{"compound": "cubic BeS(111)A covered by cubic BAs(111)B, lattice match 4", "method": "HSE06", "remark": "not checked against measurements", "ΔEv (BAs relative to BeS) [eV]": 1.92}
{"compound": "tetragonal CeBi₂Cu₂O₄S₂", "space_group": "I4/mmm", "method": "r2SCAN", "net magnetic moment μ [μB/atom]": 0.00}
{"compound": "rhombohedral Ni₅S₈", "space_group": "R3̄m", "method": "r2SCAN+rVV10", "crystallographic density Dx [g cm⁻³]": 4.62, "energy of cohesion [eV per atom]": 4.10, "N(EF) [per eV per atom]": 0.588}
{"compound": "K5NaI6", "space_group": "C2/m", "method": "r2SCAN+rVV10", "energy above the hull (EAH) [meV atom⁻¹]": 8, "energy of cohesion [eV per atom]": 2.85, "crystallographic density Dx [g cm⁻³]": 3.29, "ΔEf with SOC [eV per atom]": -1.634}
{"compound": "YScWO6", "space_group": "P-31c", "method": "r2SCAN", "averaged LO-phonon energy ELO [meV]": 75}
{"compound": "monoclinic UO₂(IO₃)₂", "space_group": "P2₁/c", "system": "(010) slab, O termination above I", "method": "r2SCAN", "surface energy γ [J/m²]": 0.33}
{"compound": "monoclinic Y(SeO₃)F", "space_group": "P2₁/m", "system": "C incorporated on the O sublattice (CO), 2e site (0.08, 0.25, 0.48)", "method": "r2SCAN with HSE06 band edges", "remark": "further charges may be stable", "ZPL (e⁻ capture at q = +1) [eV]": 4.29, "Franck–Condon shift for electron capture at charge +1 [eV]": 1.13, "⟨ħω⟩ (e⁻ capture, initial q = +1) [meV]": 58, "Huang–Rhys factor S (lower bound, electron capture, q = +1)": 19.5, "classical electron capture barrier for charge state +1 [eV]": 2.21, "luminescence band maximum for radiative capture of an electron by the defect with charge +1 [eV]": 3.16}
{"compound": "rock-salt AlN", "method": "PET-OMAD-S+D3(BJ) (machine-learned potential)", "average κL at 300 K [W/m·K]": 77.64, "mean κ_lat of the monoisotopic crystal at T = 300 K [W/m·K]": 77.72, "observed": "AlN (hexagonal, P63mc): thermal conductivity = 285 W/(m K)"}